Computed values

[r2SCAN] Ba4MnSb3O12 (Im-3m), 121Sb Mössbauer spectrum: e²qQ for Sb = 8.06 mm/s, electric field gradient V_zz at Sb = -18.4 ×10²¹ V/m², asymmetry parameter of the electric field gradient at Sb = 0.00